Calculated properties

| crystal | space group | system | method | remark | result |
|---|---|---|---|---|---|
| Y2Sc3Rh2 | C2/m | - | r2SCAN | - | net moment 0.13 μB/atom |
| ZnBeTe2 | I-42d | temperature: 300 | Boltzmann equation in r²SCAN+rVV10 | - | mean lattice thermal conductivity in r2SCAN with dispersion forces at 300 K 16.71 W/(m K); lattice thermal conductivity in its worst direction at 300 K by the Boltzmann equation in r2SCAN 15.89 W/(m K); ratio of the best direction's lattice thermal conductivity to the worst's at 300 K by the Boltzmann equation in r2SCAN 1.08; mean width of the phonons, as a share of their frequency, at 300 K by the Boltzmann equation in r2SCAN 0.51 %; share of the lattice thermal conductivity that is tunnelling between modes at 300 K by the Boltzmann equation in r2SCAN 0.86 % |
| Mn2Pt2O7 | Fd-3m | - | HSE06 | - | theoretical gap of one spin 3.70 eV |
| Li2Sc2USe6 | C2/m | - | r2SCAN | - | mean Bader charge (Li) 0.91 e; mean Bader charge (Sc) 1.81 e; mean Bader charge (U) 1.99 e; mean Bader charge (Se) -1.24 e |
| SbAsTe3 | C2/m | - | r²SCAN+rVV10 | - | density 6.12 g/cm³; energy above competing phases 16 meV/atom; cohesive energy 2.73 eV/atom |
| FeNiPt2 | P4/mmm | - | r2SCAN | - | largest atomic moment 3.48 μB; magnetisation 1.11 T; size of the spin polarisation at Fermi level 52 %; lead of parallel spins over the best other order 34.9 meV per magnetic atom |
| ThGeS | I4/mmm | - | r2SCAN | - | interband ε2 (0.5 eV) 23; interband ε2 (0.75 eV) 5.8; interband ε2 (1 eV) 3.5; interband ε2 (1.25 eV) 7.7; interband ε2 (1.5 eV) 8.5; interband ε2 (2 eV) 8.4 |
| MgHg4STe4 | I-4m2 | - | PET-OMat-S (machine-learned potential) | - | volume 34.3 Å³/atom |
| Li2Mg2(SO4)3 | Pbcn | point defect Cu_{Mg} | HSE06 | - | transition level above valence band (+1/0) 0.00 eV; transition level below conduction band (+1/0) 7.77 eV; transition level above valence band (0/-1) 3.94 eV; transition level below conduction band (0/-1) 3.83 eV; transition level above valence band (-1/-3) 6.59 eV; transition level below conduction band (-1/-3) 1.18 eV |
| Ba3Ge5 | Cmcm | - | r2SCAN | - | energy of formation -0.64 eV/atom |
| Se2S | C2 | self-trapped hole | r²SCAN+rVV10 | no self-trapped carrier was found | trapping energy 0.00 eV |
| MnRh4AuGa2 | P4/mmm | - | r²SCAN + spin-orbit coupling | - | orbital moments (spins along c, Au) 0.055 μB; orbital moments (spins along a, Au) 0.026 μB |
| BaMn2Sb2 | I4/mmm | - | vdW-DF2 | - | energy of formation -0.43 eV/atom |
| LiRhIn2 | Fm-3m | - | r2SCAN | - | electron phonon coupling lambda 0.37; three lowest branches share of lambda 53 %; superconducting temperature 0.12 K; superconducting temperature anisotropic 0.14 K; superconducting temperature by McMillan's formula 0.14 K; superconducting temperature by Allen and Dynes formula 0.14 K |
| Lu2Sn2O7 | C2/m | - | vdW-DF | - | hole mass (harmonic mean over directions) 2.286 m_e |
| PdAg2 | C2/m | - | r2SCAN | - | elastic constant (C44) 23.0 GPa; elastic constant (C55) 52.8 GPa; elastic constant (C66) 57.3 GPa; elastic constant (C15) -16.4 GPa; elastic constant (C25) 8.1 GPa; elastic constant (C35) 9.2 GPa |
| MnCr2SbO8 | Cmmm | - | r²SCAN+U | - | net moment 0.17 μB/atom |
| FeAs3O9 | Cc | at 300 K | r²SCAN+U | - | cubic forces at classical thermal displacements percent of harmonic 16; four phonon percent of heat carrying phonons scattering 24; tunnelling percent of conductivity 21 |
| wurtz-stannite Cu2CdSiSe4 | - | - | GW (G₀W₀@r²SCAN) | - | quasiparticle weight at valence top 0.71; quasiparticle weight at conduction bottom 0.78 |
| Mg3Hg2Te5 | I-4m2 | - | r2SCAN | - | density 5.360 g/cm³; mean distance to the nearest neighbour 2.810 Å; lattice constant a 4.618 Å; lattice constant c 32.31 Å; mean distance from the Te site to its 4 nearest neighbours 2.818 Å |
| C11H11CdNO5 | P-1 | - | r²SCAN+rVV10 | - | distance to the next valence band 0.07 eV |
| Hg2GeSiP4 | I-4 | - | r2SCAN | - | binding energy of a hydrogen-like donor 4.1 meV; orbital radius of a hydrogen-like donor 102.0 Å; static permittivity that screens a point charge 17.4 |
| Mg2Zn3Te5 | Imm2 | - | PBEsol | without LO-TO splitting | top optical phonon 269 cm-1 |
| K2TiS3 | C2/c | - | r²SCAN + spin-orbit coupling | - | undoped Seebeck coefficient (best conducting, 900 K) 103 μV/K; undoped Seebeck coefficient (second, 900 K) 771 μV/K; undoped Seebeck coefficient (third, 900 K) -424 μV/K |
| CoRh3 | P63/mmc | - | r2SCAN | - | net moment 0.98 μB/atom |
| C34H18O20Sr5 | P-1 | - | r²SCAN+rVV10 | - | electron mass within layers 6.5 m_e; electron density of states mass 8.5 m_e; effective density of conduction states at 300 K 6.2e+20 per cm³; distance to the next conduction band 0.01 eV; hole mass 19 m_e; hole mass within layers 20 m_e |
| WFe4B2P | I4/mcm | double counting: fixed, bands: pbesol, kelvin: 600 | PBEsol+DMFT at 600 K with a fixed double counting | - | magnetic ions' share of the states at the poorer edge of the gap by DMFT, taken as 0 if there is no gap or a wide band sets it 0.00 % |
| Cs4B6Bi5Sb6 | R3 | - | r2SCAN | - | free path beyond which half of the heat is carried at 300 K by the Boltzmann equation in r2SCAN 16.0 nm; share of the heat-carrying phonons' scattering that is by four-phonon collisions at 300 K by the Boltzmann equation in r2SCAN 9.0 % |
| KGaH4 | Pnma | - | r2SCAN | - | energy of formation -0.26 eV/atom |
| Ca2LaZn2 | Cmcm | - | r2SCAN | - | mean Bader charge (Ca) 1.07 e; mean Bader charge (La) 0.60 e; mean Bader charge (Zn) -1.37 e |
| TlScGeSe3 | P21/m | - | r²SCAN+rVV10 | - | mean electron mass 0.67 m_e |
| Cr4ZnC2As | P-6m2 | - | r2SCAN | - | electrons per atom (filled shells, Cr 3d) 5.0; band centre from the Fermi level (filled shells, Cr 3d) -2.56 eV; electrons per atom (filled shells, Zn 3d) 10; band centre from the Fermi level (filled shells, Zn 3d) -7.20 eV; electrons per atom (filled shells, C 2p) 3.4; band centre from the Fermi level (filled shells, C 2p) -4.43 eV |